{"compound": "SrMgSSe", "space_group": "R3m", "method": "B1WC", "unit-cell volume (hexagonal axes, Z = 3) [Å³]": 277.3}
{"compound": "AgCl₂", "space_group": "I4₁/amd", "method": "rev-vdW-DF2", "unit-cell volume (12 atoms) [Å³]": 284.8}
{"compound": "TiIrO4", "space_group": "I41md", "method": "DFT-PBEsol", "unit-cell volume [Å³]": 252.2, "number of formula units Z": 4}
{"compound": "AgPd₆AuSn₄", "space_group": "P3̄m1", "method": "DFT-PBE", "unit-cell volume [Å³]": 214.0, "number of formula units Z": 1}